Simulation summary

With PBE+U, we obtain for Cu2NiO2F (P-3m1, trigonal) (remark: another spin order may be lower) a net magnetic moment of 0.99 μB/formula unit. With r2SCAN, we obtain for MoAl5 (C2/m, monoclinic) a magnetic moment per formula unit of 0.00 μB. With r2SCAN, we obtain for benitoite (BaTiSi3O9) a net moment per formula unit of 0.00 μB. With PBE, we obtain for Cs3VO4 (I-42m) a total magnetic moment of 0.00 μB/formula unit. Calculations on GeNbTe6 (C2/m) with r2SCAN+rVV10 yield a net magnetic moment of 0.00 μB per formula unit. With r2SCAN+rVV10, we obtain for Nb2WMo2O14 (C2/c, monoclinic) a total magnetic moment of 0.00 μB per formula unit. With rVV10, we obtain for hexagonal Mn5Si3 (remark: in its own antiferromagnetic order) a total spin moment of 0.00 μB/formula unit. With r2SCAN, we obtain for Hf2Co2Ga (Immm, orthorhombic) a net moment of 1.56 μB/formula unit. Calculations on Li7Si2 (R-3m) with PBEsol yield a magnetic moment of 0.00 μB/formula unit. With PBEsol, we obtain for LiMnAs (P4/nmm) a magnetic moment of 0.00 μB/formula unit. Calculations on Ba2OBr2 (P-3m1, trigonal) with optB86b-vdW yield a net magnetic moment of 0.00 μB/formula unit. With HSE06+D3, we obtain for Al2AsP (I-42d, tetragonal) a magnetic moment per formula unit of 0.00 μB. Calculations on Sc6Ni2Rh (Immm, orthorhombic) with r2SCAN yield a M_tot per f.u. of 0.00 Bohr magnetons. With r2SCAN+U, we obtain for Mn4FeCr3F20 (P-1, triclinic) a total magnetic moment per formula unit of 8.00 μB. With LAK, we obtain for SrMg2P2 (P-3m1, trigonal) a M_tot per f.u. of 0.00 Bohr magnetons. Calculations on SrCaCrTiO6 (P42/n, tetragonal) with r2SCAN+U yield a net moment of 2.0 μB/formula unit. Calculations on Sc2PtIn (P4/mmm, tetragonal) with r2SCAN yield a magnetic moment per formula unit of 0.00 μB. With LDA, we obtain for MoVS2Se2 (P-6m2, hexagonal) a total spin moment of 0.51 μB per formula unit. With r2SCAN+U, we obtain for NbMoO4 (Pbcn, orthorhombic) a total moment μ_tot of 0.00 μB per formula unit. Calculations on Cu2MnGeS4 (Fmm2, orthorhombic) with WC (remark: another spin order may be lower) yield a total magnetic moment per formula unit of 4.93 μB. Calculations on BiSeI (Pnma, orthorhombic) with HSE06+D3 yield a total spin moment of 0.00 μB/formula unit. With r2SCAN+rVV10, we obtain for Ca2YSe3 (P-3m1, trigonal) a total spin moment of 0.00 μB/formula unit. With HSE06+D3, we obtain for Zn2P2SeS5 (P21/m) a total magnetic moment of 0.00 μB per formula unit. With r2SCAN, we obtain for Zn2PN3 (Cc, monoclinic) a total magnetic moment of 0.00 μB per formula unit.